Simulation summary

[PET-OMat-S (machine-learned potential)] TaGe (P213, cubic): unit cell volume = 136.3 Å³, number of atoms in the cell = 8
[PBEsol] VCo (P21/m, monoclinic): cell volume = 45.29 Å³, number of atoms in the cell = 4
[r²SCAN+rVV10] NiGaSbS4 (P4122, tetragonal): unit cell volume (Z = 4) = 561.7 Å³, volume per atom = 20.06 Å³
[PBE+D3(BJ)] Hg3S2Te (C2, monoclinic): cell volume V = 312.9 Å³, number of formula units Z = 2
[r²SCAN0] zinc-blende InP: unit cell volume = 202.1 Å³, number of atoms in the cell = 8
[HSE06] CsKPH (P3m1): cell volume (Z = 1) = 132.3 Å³
[PBEsol] BaSrCdPBi (Cmc21, orthorhombic): unit cell volume (Z = 4) = 629.1 Å³
[r2SCAN] Pt3C (P-3m1, trigonal): cell volume V = 517.2 Å³, number of formula units Z = 10
[r2SCAN] U2RhGa8 (P4/mmm, tetragonal): cell volume V = 203.9 Å³, number of atoms in the cell = 11
[r2SCAN] Zr5Nb (Cmmm, orthorhombic): unit cell volume = 268.0 Å³, number of formula units Z = 2
[r2SCAN] Co4P4Se3S (R3): unit cell volume (hexagonal axes) = 509.6 Å³, number of formula units Z = 3, volume per atom = 14.15 Å³
[PBE] CuAlS2 (Pmn21, orthorhombic): unit cell volume = 151.8 Å³, number of atoms in the cell = 8, volume per atom = 18.97 Å³